Calculated properties

Cr5Ir [P4/mmm], (110) surface, 8.0 Å film
functional: PBEsol+DMFT
electronic heat capacity coefficient: 32.700 mJ/(mol K²)

MgNb2Ir3 [P4/mmm]
functional: PBEsol+DMFT
electronic heat capacity coefficient: 12.882 mJ/(mol K²)

1T-palladium diselenide (PdSe2)
functional: PBEsol+DMFT
electronic heat capacity coefficient: 3.096 mJ/(mol K²)

MnCo [Pmma]
functional: PBEsol+DMFT
electronic heat capacity coefficient: 7.390 mJ/(mol K²)

Co2B [Pnma]
functional: PBEsol+DMFT
electronic heat capacity coefficient: 18.291 mJ/(mol K²)
measured: Co2B (I4/mcm): Sommerfeld coefficient = 13.401 mJ/(mol K²)

trigonal Sc4Co6InGa [P-3m1]
functional: PBEsol+DMFT
electronic heat capacity coefficient: 50.48 mJ/(mol K²)

hexagonal LaCo2 [P6/mmm], (11-20) slab, 5.8 Å thick layer
functional: PBEsol+DMFT
electronic heat capacity coefficient: 61.71 mJ/(mol K²)

Hf2NbSi [P4/mmm], on the lattice of Hf2NbGa
functional: PBEsol+DMFT
electronic heat capacity coefficient: 8.620 mJ/(mol K²)

orthorhombic CoIrGe2 [Pmc21]
functional: PBEsol+DMFT
electronic heat capacity coefficient: 4.156 mJ/(mol K²)

rhombohedral RuPt [R-3m], (11-20) slab, 4.1 Å thick layer
functional: PBEsol+DMFT
electronic heat capacity coefficient: 13.064 mJ/(mol K²)

rhombohedral MoRh [R-3m]
functional: PBEsol+DMFT
electronic heat capacity coefficient: 4.788 mJ/(mol K²)

trigonal Zr2PdAu3Al2 [P3m1]
functional: PBEsol+DMFT
electronic heat capacity coefficient: 10.304 mJ/(mol K²)

hexagonal Zr2RuSi3 [P63/mmc]
functional: PBEsol+DMFT
electronic heat capacity coefficient: 9.246 mJ/(mol K²)

orthorhombic LaYNiCu [Amm2]
functional: PBEsol+DMFT
electronic heat capacity coefficient: 7.588 mJ/(mol K²)

hexagonal Co3Ni [P-6m2]
functional: PBEsol+DMFT
electronic heat capacity coefficient: 59.56 mJ/(mol K²)

monoclinic CoAgTe4 [P2/m]
functional: PBEsol+DMFT
electronic heat capacity coefficient: 6.906 mJ/(mol K²)